r2SCAN gives BaBiO3 (Pm-3m) an elastic constant (C11) of 235 GPa, an elastic constant (C12) of 65.8 GPa and an elastic constant (C44) of 54.2 GPa.
GW (G₀W₀@r2SCAN) gives Bi2Se2S (R-3m) a theoretical band gap of 0.9 eV.